Computed values

Nb<sub>4</sub>Rh in R-3m
functional: r²SCAN
perceptual lightness L*: 86
CIELAB a* (+ red, − green): -1
CIE b*: 5
chroma C*: 5

Sr<sub>2</sub>MgSbO<sub>6</sub> in R-3, 121Sb Mössbauer spectrum
functional: r²SCAN
isomeric shift of Sb referred to InSb: 8.83 mm/s
quadrupole coupling eQV_zz at the Sb site: -0.17 mm/s
EFG V<sub>zz</sub> (Sb): 0.39 ×10²¹ V/m²
EFG asymmetry parameter η at the Sb site: 0.00

BaCuMgSe<sub>3</sub> in Cmcm
functional: r²SCAN
interband ε<sub>2</sub> at 3 eV: 0.66
interband ε<sub>2</sub> at 5 eV: 8.2

CeCrS<sub>3</sub> in Pnma, T/K = 300
functional: r²SCAN
median phonon MFP for thermal transport: 28 nm
median speed of heat-carrying phonons: 2.6 km/s
median heat-carrier lifetime: 10 ps

LaAgAl in P-62m
functional: r²SCAN
electron occupation of the 3p subshell per aluminum atom: 2.3
band center ε_3p − E<sub>F</sub> of occupied Al states: -2.22 eV

Ta3C in Cmmm
functional: r²SCAN
crystallographic density D<sub>x</sub>: 15.19 g/cm³
E<sub>hull</sub> (compound itself excluded from the hull): 157 meV atom⁻¹
cohesive energy per atom: 8.24 eV per atom
total DOS at the Fermi energy: 0.44 per eV per atom

(1 1 0)-oriented Pb<sub>3</sub>Sn<sub>2</sub>SeTe<sub>4</sub> surface in I4/mmm, thickness t = 9.5 Å
functional: GGA-PBEsol
valence band maximum below the vacuum level: 4.24 eV

SrSc2O4 in Cmcm
functional: r²SCAN
effective mass of electrons: 0.80 m0

metamunirite (sodium vanadium trioxide)
functional: r²SCAN
effective mass of holes in the b direction: 6.1 m0
m<sub>h</sub>* (∥ a): 8.7 m0
effective mass of holes in the c direction: 19 m0

NiV4S8 in P-1
functional: HSE
largest principal hole effective mass: 2.5 m0

Ba<sub>2</sub>InOsO<sub>6</sub> in Fm-3m
functional: GW (G0W0@r²SCAN)
calculated E<sub>g</sub>: 2.26 eV

Sr<sub>2</sub>IrAgC in P4/mmm
functional: r²SCAN
DOS at E<sub>F</sub>: 0.34 per eV per atom

ScZrRhZn in F-43m
functional: r²SCAN
unscreened plasma energy of the conduction electrons: 3.50 eV
lowest volume plasmon energy E<sub>p</sub>: 13.89 eV
plasmonic quality factor −ε<sub>1</sub>/ε<sub>2</sub> at 633 nm: 0.09
solar-weighted absorptance of an optically thick sample: 44 %
visible light transmittance of a 10 nm film: 42 %
interband ε<sub>2</sub> averaged over 800–2500 nm: 41

TlLa(CO3)2 in C2/c
functional: r²SCAN
electron occupation of the 6s subshell per thallium atom: 1.9
DOS-weighted average of E − E<sub>VBM</sub> over occupied Tl 6s states: -2.38 eV
electron occupation of the 6p subshell per thallium atom: 0.4
DOS-weighted average of E − E<sub>VBM</sub> over occupied Tl 6p states: -2.97 eV
electron occupation of the 5d subshell per lanthanum atom: 1.1
DOS-weighted average of E − E<sub>VBM</sub> over occupied La 5d states: -3.88 eV

Hg4SnGe3S4 in P3m1
functional: PET-OMAD-S (machine-learned potential)
remark: doubtful: it relaxed to a cell whose proportions differ from the given one's by over 8%
volume: 22.6 Å³ per atom

MnCo<sub>3</sub>N in Pm-3m
functional: r²SCAN
B<sub>0</sub>: 219 GPa

Ca2ZrMoO6 in P21/c
functional: r²SCAN+U
energy offset ΔE to the next same-spin valence band: 0.00 eV

Ba<sub>2</sub>HfTiO<sub>6</sub> in P4/mmm
functional: r²SCAN with the gap of HSE06, with independent particles
imaginary refractive index k of the film at 193 nm: 0.58
film refractive index at 193 nm: 2.03

octalithium stannate in R-3, electrons
functional: HSE06 + SOC
thermopower at 300 K for a doping level of 1e+18 cm⁻³: -428 μV/K
thermopower at 300 K for a doping level of 1e+19 cm⁻³: -235 μV/K
thermopower at 300 K for a doping level of 1e+20 cm⁻³: -81 μV/K

In<sub>4</sub>GaB<sub>2</sub>P<sub>7</sub> in Imm2, in the unit cell of In<sub>4</sub>GaB<sub>2</sub>As<sub>7</sub>
functional: GGA-PBEsol
remark: doubtful: the gap is so narrow that the bands may be inverted
effective mass of electrons: 0.06 m0

Ga<sub>5</sub>As<sub>4</sub>Sb in R-3m
functional: PET-OMAD-S (machine-learned potential)
single-crystal elastic constant C44: 35.17 GPa
Poisson's ratio (Voigt–Reuss–Hill average): 0.350
polycrystalline longitudinal sound velocity: 3.942 km/s
v<sub>t</sub> (polycrystal): 1.895 km/s
elastic Debye temperature θ<sub>D</sub>: 235.3 K

HgMgSeTe in P-4m2
functional: PET-OMat-S (machine-learned potential)
formation energy from the elements: -0.60 eV per atom

K2PdS2 in Immm
functional: r²SCAN
elastic constant C<sub>11</sub>: 112 GPa
elastic constant C<sub>12</sub>: 27.9 GPa
elastic constant C<sub>13</sub>: 15.3 GPa
elastic constant C<sub>22</sub>: 64.3 GPa
elastic constant C<sub>23</sub>: 16.3 GPa
elastic constant C<sub>33</sub>: 61.1 GPa

Ca2ScRuO6 in No. 12
functional: MACE-MPA-0 (machine-learned potential)
formation energy from the elements: -2.61 eV per atom